According to r2SCAN+U, NiO2F (No. 20) has an unscreened Drude plasma energy of 1.56 eV, a smallest principal Drude plasma energy ħω_p of 1.33 eV, a lowest plasmon energy ħω_pl of 1.98 eV, a transparency bandwidth above the plasmon resonance of 0.00 eV, an opaque-surface solar absorptance α_sol of 64 % and a visible light transmittance of a 10 nm film of 84 %.

At the DFT-HSE06 level, NaPbLaBr6 (P3) shows an E_f of -1.74 eV per atom.

According to SevenNet-l3i5 (machine-learned potential), TiHfGe (No. 139) has an atomic volume of 17.9 Å³ per atom.

According to DFT-r2SCAN, YCuOSe (P4/nmm) has a CBM shift per unit temperature at 300 K excluding lattice expansion of 0.00 meV/K, a zero-point shift ΔE_CBM excluding lattice expansion of -44 meV and a conduction band edge shift at 300 K (fixed lattice) of -35 meV.